First-principles data

crystal  symmetry  functional  result
P6/mmm HfB2(0001) on R-3m Bi2Se3(0001)  -  r²SCAN+rVV10  closest atomic contact across the interface 2.59 Å; interface dipole (ID) -0.38 eV
Rb3HgPd2F9  P-3m1  r2SCAN meta-GGA  first-neighbor distance r(Pd–F) 2.15 Å; first-neighbor distance r(Hg–F) 2.27 Å; first-neighbor distance r(Rb–F) 3.07 Å